* InPuCl₄ [C2/c]: r2SCAN+U net magnetic moment μ 0.83 μB/atom
* Ca3Ag2Zn2P4 [P-3m1]: PET-OMat-S (machine-learned potential) (remark: without LO-TO splitting) top zone-centre optical mode 288 1/cm
* Hf2SiPTe2 [P-4m2]: DFT-LDA density of states within about 0.2 eV of the Fermi energy 0.225 states/eV per atom
* BaSi₆N₈ [Imm2], 600 K: r2SCAN meta-GGA lattice thermal conductivity 11 W/(m·K), lattice thermal conductivity κ_pure of isotopically pure material 11 W/(m·K), lattice thermal conductivity κ_L for 100 nm grains 7.4 W/(m·K), lattice thermal diffusivity α_L 3.6 mm²/s, volumetric heat capacity at constant volume 2.91 MJ/(m³ K), heat-capacity-weighted anharmonic linewidth-to-frequency ratio in percent 1.1